Calculated properties

At the PBE level, ZrTaB$_{2}$ (P4/mmm) shows a cell volume V (4 atoms) of 52.81 Å³.
At the BEEF-vdW level, Ca3Cd2AsP3 (Cm) shows a cell volume V of 424.4 Å³, a number of formula units Z of 2 and a volume per atom of 23.58 Å³.
According to r²SCAN+rVV10, RbNaO (P4/nmm) has a cell volume V of 104.4 Å³ and a number of atoms in the cell of 6.
At the r²SCAN+rVV10 level, Sc$_{3}$SiSe$_{2}$ (C2/c) shows a cell volume V (Z = 4) of 487.0 Å³.
At the r2SCAN level, Ag$_{3}$Bi$_{2}$PSe$_{6}$ (P-3m1) shows a cell volume V (12 atoms) of 278.7 Å³ and a volume per atom of 23.22 Å³.
At the PBEsol level, TiCo3Pt5 (Imm2) shows a cell volume V (18 atoms) of 243.3 Å³.
According to r²SCAN+rVV10, SrCd$_{2}$TeO$_{6}$ (P-1) has a cell volume V of 261.8 Å³, a number of formula units Z of 2 and a volume per atom of 13.09 Å³.
According to r2SCAN, Sr$_{3}$Ni$_{4}$In$_{4}$ (I-43m) has a cell volume V (Z = 2) of 495.9 Å³.
According to r2SCAN, Ba$_{3}$Cu$_{17}$AgP$_{6}$ (C2/m) has a cell volume V (Z = 2) of 879.7 Å³ and a volume per atom of 16.29 Å³.
At the r2SCAN level, Ni$_{8}$PtAs$_{2}$ (Cm) shows a cell volume V (Z = 2) of 263.1 Å³.
According to PET-MAD-S 1.6 (machine-learned potential), In$_{4}$N$_{3}$Sb (Pmm2) has a cell volume V (Z = 1) of 152.0 Å³.
According to r²SCAN+U, Ca$_{3}$Ti$_{4}$F$_{22}$ (P2) has a cell volume V (Z = 1) of 477.6 Å³.